Computed values

Ca₂MnTe₃ (#63) / r2SCAN+rVV10 shifted to the HSE06 gap / refractive index n along [100] at λ = 589 nm: 2.86 / index of refraction for b-polarized light (589 nm): 2.84 / refractive index n in the crystallographic c direction at λ = 589 nm: 2.85